Al5P2As2Sb [I-4m2]; DFT-PBEsol; lowest optical phonon at the zone centre (negative if imaginary): 58.52 cm⁻¹; mean linear thermal expansion coefficient at 300 K: 2.732 10⁻⁶/K; mean Grüneisen parameter at 300 K: 0.382; heat capacity at constant pressure at 300 K: 217.4 J/(mol K); entropy at 298.15 K: 271.6 J/(mol K)
Ag₂CuInS₄ [No. 121], ε_biax = +0.8% in the (001) plane; PBEsol+DMFT; electronic heat capacity coefficient γ: 17.088 mJ/(mol K²)
V₂Pd₅Rh [No. 139]; PBEsol+DMFT; electronic heat capacity coefficient γ: 75.160 mJ/(mol K²)
Y₆Bi₃SbTe₂ [No. 12]; r²SCAN+rVV10; energy above hull: 6 meV/atom; cohesive energy: 4.81 eV/atom; states at Fermi level: 0.31 per eV per atom; unenhanced Sommerfeld coefficient: 8.6 mJ/(mol K²); density: 7.05 g/cm³; formation energy with spin-orbit coupling: -1.336 eV/atom
Zr₃CoCu₂ [No. 65]; DFT (r2SCAN); energy above hull: 39 meV/atom; cohesive energy: 5.11 eV/atom; states at Fermi level: 0.56 per eV per atom; unenhanced Sommerfeld coefficient: 7.86 mJ/(mol K²); density: 7.44 g/cm³
YMgPtCu [No. 216]; DFT (r2SCAN); energy above hull: 116 meV/atom; cohesive energy: 4.50 eV/atom; states at Fermi level: 0.58 per eV per atom; unenhanced Sommerfeld coefficient: 5.52 mJ/(mol K²); density: 8.37 g/cm³; formation energy with spin-orbit coupling: -0.634 eV/atom
Zr₃NiIrAuZn₃ [No. 174]; DFT (r2SCAN); energy above hull: 3 meV/atom; cohesive energy: 4.67 eV/atom; states at Fermi level: 0.53 per eV per atom; unenhanced Sommerfeld coefficient: 11.16 mJ/(mol K²); density: 10.03 g/cm³; formation energy with spin-orbit coupling: -0.604 eV/atom
BaY₂Si₃O₁₀ [No. 11]; DFT (r2SCAN); vibrational entropy (50 K): 22 J/(mol K); vibrational entropy (100 K): 77 J/(mol K); vibrational entropy (200 K): 192 J/(mol K); vibrational entropy (298 K): 290 J/(mol K); vibrational entropy (600 K): 512 J/(mol K); vibrational entropy (1000 K): 699 J/(mol K)
i-MAX Y₂Mo₄Al₃C₃ [No. 15]; DFT (r2SCAN); energy above hull: 0.0 meV/atom; cohesive energy: 5.81 eV/atom; states at Fermi level: 0.57 per eV per atom; unenhanced Sommerfeld coefficient: 16.1 mJ/(mol K²); density: 6.24 g/cm³
Mg₃Ir₂ZnSi₂ [No. 156]; DFT (r2SCAN); energy above hull: 8 meV/atom; cohesive energy: 4.38 eV/atom; states at Fermi level: 0.17 per eV per atom; unenhanced Sommerfeld coefficient: 3.12 mJ/(mol K²); density: 7.49 g/cm³; formation energy with spin-orbit coupling: -0.598 eV/atom
Sr2Pd7In12 [P-6]; DFT (r2SCAN); energy above hull: 32 meV/atom; cohesive energy: 3.48 eV/atom; states at Fermi level: 0.35 per eV per atom; unenhanced Sommerfeld coefficient: 17.2 mJ/(mol K²); density: 8.41 g/cm³
Co₅CuAl₄ [No. 123]; PBEsol+DMFT; electronic heat capacity coefficient γ: 19.62 mJ/(mol K²)
WCu₃As₄ [No. 8]; PET-MAD, harmonic, on a structure that the potential relaxed and DFT didn't; ratio of the lowest phonon gap's upper edge to its lower (1 if there is no gap) by a learned potential: 1; zero-point energy by a learned potential: 29.5 meV per atom; vibrational entropy at 298 K by a learned potential: 277.6 J/(mol K)
Cs2BeCrS4 [Fddd]; r²SCAN+rVV10; vibrational entropy (50 K): 50.4 J/(mol K); vibrational entropy (100 K): 114.4 J/(mol K); vibrational entropy (200 K): 208.8 J/(mol K); vibrational entropy (298 K): 276.0 J/(mol K); vibrational entropy (600 K): 405.6 J/(mol K); vibrational entropy (1000 K): 505.6 J/(mol K)
Mg4Cu5Zn [P4/mmm]; DFT (r2SCAN); energy above hull: 77 meV/atom; cohesive energy: 2.85 eV/atom; states at Fermi level: 0.27 per eV per atom; unenhanced Sommerfeld coefficient: 6.4 mJ/(mol K²); density: 5.46 g/cm³
Ca₃Ag₂In₉ [No. 71]; DFT (r2SCAN); energy above hull: 18 meV/atom; cohesive energy: 2.79 eV/atom; states at Fermi level: 0.23 per eV per atom; unenhanced Sommerfeld coefficient: 7.6 mJ/(mol K²); density: 6.51 g/cm³
molybdenum diarsenide (MoAs2) [No. 12]; DFT (r2SCAN); lowest optical phonon at the zone centre (negative if imaginary): 141.7 cm⁻¹; mean linear thermal expansion coefficient at 300 K: 8.185 10⁻⁶/K; mean Grüneisen parameter at 300 K: 1.603; heat capacity at constant pressure at 300 K: 70.98 J/(mol K); entropy at 298.15 K: 87.93 J/(mol K)
CoPd₂ [No. 62]; DFT (r2SCAN); energy above hull: 33 meV/atom; cohesive energy: 4.30 eV/atom; states at Fermi level: 0.60 per eV per atom; unenhanced Sommerfeld coefficient: 4.26 mJ/(mol K²); density: 10.78 g/cm³
HfTiSe₂Te₂ [No. 156], +2% biaxial strain parallel to (0001), zero out-of-plane strain; PBEsol+DMFT; electronic heat capacity coefficient γ: 2.898 mJ/(mol K²)
V₄N₂PAs [No. 187]; PBEsol+DMFT; electronic heat capacity coefficient γ: 17.656 mJ/(mol K²)
Mg₅CoO₆ [No. 12]; r²SCAN+U; isochoric heat capacity (50 K): 8 J/(mol K); isochoric heat capacity (100 K): 55 J/(mol K); isochoric heat capacity (200 K): 167 J/(mol K); isochoric heat capacity (298 K): 224 J/(mol K); isochoric heat capacity (600 K): 277 J/(mol K); isochoric heat capacity (1000 K): 292 J/(mol K)
glassy B₄₇C₇H₅N₄₁ (2.951 g/cc); r²SCAN+rVV10 (remark: a learned potential made the glass); vibrational entropy at 300 K: 0.631 k_B per atom; zero-point energy: 156 meV/atom
VCo₈ [No. 139], (110) surface, 5.2 Å slab; PBEsol+DMFT; electronic heat capacity coefficient γ: 140.85 mJ/(mol K²)
Sr₈Pd₂Pt [No. 12]; DFT (r2SCAN); energy above hull: 25 meV/atom; cohesive energy: 3.01 eV/atom; states at Fermi level: 0.49 per eV per atom; unenhanced Sommerfeld coefficient: 12.8 mJ/(mol K²); density: 4.13 g/cm³; formation energy with spin-orbit coupling: -0.427 eV/atom
MgLa₂Al [No. 225]; DFT (r2SCAN); lowest optical phonon at the zone centre (negative if imaginary): 121.0 cm⁻¹; mean linear thermal expansion coefficient at 300 K: 9.858 10⁻⁶/K; mean Grüneisen parameter at 300 K: 0.889; heat capacity at constant pressure at 300 K: 98.56 J/(mol K); entropy at 298.15 K: 163.12 J/(mol K)
delta-plutonium (Pu); DFT (r2SCAN); energy above hull: 25 meV/atom; cohesive energy: 3.24 eV/atom; states at Fermi level: 2.32 per eV per atom; unenhanced Sommerfeld coefficient: 5.46 mJ/(mol K²); density: 17.02 g/cm³; formation energy with spin-orbit coupling: -0.003 eV/atom [experiment: Sommerfeld coefficient = 53 mJ/(mol K²) (δ (fcc), extrapolated to pure δ-Pu from Al-stabilized δ-Pu, low-temperature specific heat), density = 15.92 g/cm³ (δ, ccp, phase stable 590-726 K); Pu (P21/m): cohesive energy = 3.6 eV per atom]
LaCoGa2 [Cmcm]; DFT (r2SCAN); energy above hull: 162 meV/atom; cohesive energy: 4.04 eV/atom; states at Fermi level: 0.61 per eV per atom; unenhanced Sommerfeld coefficient: 5.80 mJ/(mol K²); density: 7.48 g/cm³
Y₃Co₂Au [No. 123]; DFT (r2SCAN); energy above hull: 41 meV/atom; cohesive energy: 4.59 eV/atom; states at Fermi level: 0.46 per eV per atom; unenhanced Sommerfeld coefficient: 6.48 mJ/(mol K²); density: 7.77 g/cm³; formation energy with spin-orbit coupling: -0.391 eV/atom
Hf2TaC2 [C2/c]; DFT (r2SCAN); energy above hull: 79 meV/atom; cohesive energy: 8.01 eV/atom; states at Fermi level: 0.32 per eV per atom; unenhanced Sommerfeld coefficient: 3.75 mJ/(mol K²); density: 13.08 g/cm³; formation energy with spin-orbit coupling: -0.828 eV/atom
Y₃Ag₂Ga₄ [No. 12]; DFT (r2SCAN); energy above hull: 24 meV/atom; cohesive energy: 3.89 eV/atom; states at Fermi level: 0.41 per eV per atom; unenhanced Sommerfeld coefficient: 8.64 mJ/(mol K²); density: 6.75 g/cm³
ZrTi₂Nb₂ [No. 13]; DFT (r2SCAN); energy above hull: 92 meV/atom; cohesive energy: 5.49 eV/atom; states at Fermi level: 1.28 per eV per atom; unenhanced Sommerfeld coefficient: 15.15 mJ/(mol K²); density: 6.62 g/cm³
LaPdCuGe₂ [No. 119]; DFT (r2SCAN); energy above hull: 2 meV/atom; cohesive energy: 4.68 eV/atom; states at Fermi level: 0.36 per eV per atom; unenhanced Sommerfeld coefficient: 4.20 mJ/(mol K²); density: 8.00 g/cm³